Calculated properties

r2SCAN+rVV10 predicts that trigonal Li2PuBr6 (P-31m, #162) has a conduction-band effective mass parallel to the ab plane of 15 m₀.
r2SCAN+rVV10 and r2SCAN predicts that trigonal InGeAsS (P3m1, #156) has an electron–LO-phonon coupling constant αe of 0.127, an Eb (electron polaron) of 4.4 meV, an electron polaron mass of 0.15 m₀, a Fröhlich coupling constant α for holes of 0.241, a stabilisation energy of the hole polaron of 8.2 meV and a polaron mass for holes of 0.35 m₀.
r2SCAN+rVV10 predicts that orthorhombic Na2AgAs(100) (Cmme, #67) has a γ_surf of 0.3 J m-2.
DFT (PBEsol) gives rhombohedral Cd3Zn2Se2Te3 (R3m, #160) a minimum optical phonon frequency ω_min at the Γ point (imaginary modes negative) of 23.70 cm⁻¹.
r2SCAN meta-GGA gives Ho and La on each other's sites in monoclinic LaHo3S6 (P21/m, #11) (charge: 0) a formation energy of a close antisite pair of 0.60 eV.
r2SCAN meta-GGA predicts that alpha-SrSiO3 (for T = 600 K) has a κL,a of 1.5 W/mK, a phonon thermal conductivity along b of 1.5 W/mK and a κL along c of 1.9 W/mK.
HSE06 hybrid DFT predicts that C6H8AgIN2 (P-1) has a calculated Eg^dir of 3.43 eV, a calculated band gap in the presence of spin-orbit coupling of 3.30 eV and a calculated SOC-corrected minimum direct gap of 3.31 eV.
r2SCAN shifted to the HSE06 gap predicts that rhombohedral GaTiV3Se8 (R3m, #160) has a calculated absorption threshold measured from the band-gap energy of 0.25 eV, a direct absorption onset at α = 10 μm⁻¹ of 1.37 eV, an α at 589 nm (direct transitions only) of 24 per μm and a maximum theoretical PV efficiency for a 0.5-micrometer-thick absorber (direct absorption only) of 24.9 %.
r2SCAN shifted to the HSE06 gap predicts that Al2CO (R-3m) has a n(E ⊥ c) at 589 nm of 2.37 and a refractive index at 589 nm for light polarized along c of 2.39. Experimentally, Al2CO (hexagonal, P63mc) has a refractive index of 2.11 (at 589 nm, in the basal plane) and a refractive index of 2.16 (at 589 nm, along c).
r2SCAN + SOC predicts that orthorhombic Fe2Co (Cmmm, #65) has a Co orbital moment for magnetization along the b axis of 0.068 μ_B and an orbital moment per Co atom (M ∥ c) of 0.068 μ_B.
r2SCAN+U+rVV10 predicts that FrVI3 (P63/mmc) has an average Fr Bader charge of 0.84 e, an average V Bader charge of 1.22 e and an average I Bader charge of -0.69 e.
r2SCAN meta-GGA predicts that tetragonal NiRu2Al3 (P4/mmm, #123) has a ρλ along the worst axis of 17.3 ×10⁻¹⁶ Ω m².